| formula | symmetry | functional | remark | result |
|---|---|---|---|---|
| CdZn2Se3 | P3m1 | B1WC | - | cell volume 289.0 Å³; number of atoms in the cell 12 |
| TaBi₁₅Ba₈O₄₈ | P312 | r²SCAN | - | cell volume (72 atoms) 1253 Å³ |
| CoZnRbH₆ | P312 | PBEsol | - | cell volume 99.84 Å³; number of atoms in the cell 9 |
| Au2V3S6Te | P-62m | r²SCAN | - | cell volume (12 atoms) 209.0 Å³; volume per atom 17.42 Å³ |
| Zn2SSe | R-3m | PET-OMat-S (machine-learned potential) | - | cell volume (hexagonal axes) 215.9 Å³; number of atoms in the cell 12 |
| Co₂B | I4/mcm | PBE | - | cell volume 105.0 Å³; number of formula units Z 4; volume per atom 8.748 Å³ |
| Rb3Na2I5 | Immm | PBEsol | - | cell volume 801.4 Å³; number of formula units Z 2 |
| K₂Mn(SO₄)₂·2H₂O | P1̄ | revPBE | it relaxed far from the starting structure | cell volume (38 atoms) 545.3 Å³ |
| CuNaS | P4/nmm | PBE | - | cell volume (Z = 2) 102.4 Å³ |
| CdS | P6₃mc | Stillinger-Weber (force field) | - | cell volume 397.2 Å³; number of formula units Z 8; volume per atom 24.83 Å³ |
| K4BiNbCl12 | R-3m | MACE-MPA-0 (machine-learned potential) | - | cell volume (hexagonal axes, 54 atoms) 1819 Å³ |
| TlNbSe3 | Cmc21 | r²SCAN | - | cell volume (Z = 4) 554.8 Å³; volume per atom 27.74 Å³ |